DFT results

At the r2SCAN+U level, Na2CoCl2F2 in C2/m, monoclinic shows a hole mass along the b-axis of 5.9 m₀, an effective mass of holes at an angle of 17° to [10−1] of 13 m₀ and an effective mass of holes at an angle of 20° to [101] of 33 m₀.

According to r2SCAN+rVV10, C14H14BrN in P-1 has a [1−10] hole mass of 1.4 m₀ and an effective mass of holes at an angle of 6° to [110] of 30 m₀.